Simulation summary

Mg2PtZn (space group Fm-3m) | rSCAN (remark: doubtful: it includes the strain energy of another functional's geometry) | E_f: -0.5 eV/atom
La2AuHgSi2 (space group P-6m2, no. 187) | hybrid DFT (HSE06) (remark: doubtful: it includes the strain energy of another functional's geometry) | E_f: -0.8 eV/atom
SrLaON (space group Pmma, no. 51) | DFT (r2SCAN) | E_f: -2.2 eV/atom
SnVAsO6 (space group P312, no. 149) | hybrid DFT (HSE06) (remark: not the ground state) | E_f: -1.8 eV/atom
GaSc3N4 (space group Imm2, no. 44) | DFT (r2SCAN) | E_f: -1.6 eV/atom
Pb4H6Cl10Si4 (space group P-1) | rVV10 | E_f: -0.4 eV/atom
Eu2IBr3 (space group P63mc, no. 186) | r²SCAN+rVV10 | E_f: -2.2 eV/atom
CsNaMoCl6 (space group P312, no. 149) | r²SCAN+rVV10 (remark: doubtful: it includes the strain energy of another functional's geometry) | E_f: -1.7 eV/atom
Hf2Ti2VN5 (space group R-3m, no. 166) | MACE-MPA-0 (machine-learned potential) | E_f: -1.6 eV/atom
SbSeO (space group I4/mmm, no. 139) | DFT (r2SCAN) | E_f: -0.7 eV/atom
ScZrIr2 (space group P4/mmm, no. 123) | MACE-MPA-0 (machine-learned potential) (remark: doubtful: it relaxed to a cell whose proportions differ from the given one's by over 8%) | E_f: -0.9 eV/atom
IrPTe (space group Pbca, no. 61) | DFT (LDA) (remark: doubtful: it includes the strain energy of another functional's geometry) | E_f: -0.5 eV/atom